Calculated properties

Mn(SO4)(OH)·2H2O (P2_1/c) / r2SCAN+U+rVV10 / electrons per atom (filled shells, O 2p) 5.0 / band centre from the valence band top (filled shells, O 2p) -4.02 eV
AgCuYLa (F-43m) / DFT-r2SCAN / electrons per atom (filled shells, La 5d) 2.5 / band centre from the Fermi level (filled shells, La 5d) -1.86 eV / electrons per atom (filled shells, La 4f) 0.2 / band centre from the Fermi level (filled shells, La 4f) -1.51 eV / electrons per atom (filled shells, Y 4d) 2.0 / band centre from the Fermi level (filled shells, Y 4d) -1.76 eV
Cr2InTlO8 (C2/m) / DFT-HSE06 / calculated least direct gap 3.54 eV / calculated band gap with spin-orbit coupling 3.41 eV / calculated least direct gap with spin-orbit coupling 3.53 eV
Ga2Ba2SiO7 (P2_1) / DFT-r2SCAN / energy above hull 0.0 meV/atom / cohesive energy 5.65 eV/atom / density 4.95 g/cm³
PdNiY2 (Pmc2_1) / DFT-r2SCAN / bulk modulus 86 GPa
Heusler SnZrRu2 / DFT-r2SCAN / bulk over shear modulus 1.82 / longitudinal sound speed 5.94 km/s / transverse sound speed 3.34 km/s / mean sound speed 3.72 km/s / Debye temperature 434 K / minimum lattice thermal conductivity 1.1 W/(m K)
AlIn3P2As2 (C2) / DFT (LDA) / calculated smallest direct gap 0.638 eV
rippite (NbKSi2O7) / DFT-r2SCAN / nearest neighbours (Si–O) 1.60 Å / nearest neighbours (Nb–O) 1.78 Å / nearest neighbours (K–O) 2.86 Å
aluminium diboride (Immm) / DFT-r2SCAN / net magnetic moment 0.0 μB/atom
cadmium(II) sulfide (Pm-3n) / r2SCAN+rVV10 / electron density of states mass 0.20 m_e / effective density of conduction states at 300 K 2.2e+18 per cm³ / distance to the next conduction band 1.95 eV / hole mass 0.77 m_e / hole density of states mass 2.7 m_e / effective density of valence states at 300 K 1.1e+20 per cm³; vs expt.: CdS (wurtzite, P63mc): hole mass 0.8 m_e
corundum-type dithulium trisulfide, CB electrons / r2SCAN with spin–orbit coupling / highest power factor over relaxation time (300 K) 32 ×10¹⁰ W/(m K² s) / highest power factor over relaxation time (600 K) 56 ×10¹⁰ W/(m K² s) / highest power factor over relaxation time (900 K) 70 ×10¹⁰ W/(m K² s)
2H-elemental silicon / DFT-r2SCAN / highest mode slope 5.3 cm-1/GPa / highest mode Gruneisen parameter 1.00 / least Gruneisen parameter of modes from 50 cm-1 -1.8 / bulk modulus 97 GPa; vs expt.: Si (Fd-3m): bulk modulus 98.8 GPa (300 K)